According to r2SCAN, Au1 Cr2 H1 S4 [No. 187] has a hole mass (in the ab plane) of 1.4 m_e and a hole mass (along c) of 1.3 m_e. According to r2SCAN, Ca2ZrTiO6 [P21/c] has a hole mass (normal to the ab plane) of 2.7 m_e, a hole mass (along a) of 3.9 m_e and a hole mass (along b) of 5.0 m_e. According to r2SCAN+U, Y5V2O12 [C2/m] has a hole mass (along b) of 3.3 m_e. At the r2SCAN+rVV10 level, Fr1 H2 [No. 12] shows a hole mass (along c) of 0.70 m_e, a hole mass (along b) of 1.2 m_e and a hole mass (normal to the bc plane) of 3.9 m_e. At the r2SCAN level, Ag2 As1 H1 Se4 [No. 1] shows a hole mass (at 12° from [111]) of 0.78 m_e, a hole mass (at 11° from [10−1]) of 1.3 m_e and a hole mass (at 12° from [1−11]) of 3.1 m_e. According to r2SCAN+rVV10, C23H15BrO [P21] has a hole mass (along b) of 1.8 m_e, a hole mass (at 3° from [101]) of 1.9 m_e and a hole mass (at 10° from [10−1]) of 8.8 m_e. At the r2SCAN level, O6 P2 Pd1 [No. 15] shows a hole mass (along [101]) of 3.0 m_e, a hole mass (at 22° from c) of 41 m_e and a hole mass (along b) of 47 m_e. At the r2SCAN level, lithium uranate [No. 62] shows a hole mass (along b) of 2.6 m_e, a hole mass (along c) of 3.4 m_e and a hole mass (along a) of 5.7 m_e. According to r2SCAN+rVV10, Cs3La2AcS6 [C2/m] has a hole mass (at 6° from a) of 1.6 m_e, a hole mass (along b) of 1.7 m_e and a hole mass (at 6° from the normal to the ab plane) of 2.3 m_e. At the r2SCAN level, Ca2 Co1 Li1 N2 [No. 136] shows a hole mass (in the ab plane) of 6.3 m_e and a hole mass (along c) of 6.2 m_e. According to r2SCAN, ordered Ta0.25Nb0.75VO5 [No. 6] has a hole mass (along b) of 1.3 m_e, a hole mass (along a) of 3.8 m_e and a hole mass (along c) of 22 m_e. At the r2SCAN+rVV10 level, Ag3 K1 P2 Rb2 [No. 166] shows a hole mass (in the ab plane) of 1.2 m_e and a hole mass (along c) of 1.7 m_e.